We ran HSE12 on NTa (Cmcm) and found that its unit-cell volume (8 atoms) is 84.81 Å³.
We ran r²SCAN+D3(BJ) on PtSSe (Cm) and found that its unit-cell volume (24 atoms) is 476.1 Å³.
When C₃La₂W₂ (C2/m) is calculated with DFT (r2SCAN), the unit-cell volume is 231.2 Å³ and the number of formula units Z is 2.
We ran DFT (PBEsol) on As₂Bi₂Pd₄Zr₃ (I4̄2m) and found that its unit-cell volume is 478.0 Å³ and its number of atoms in the cell is 22.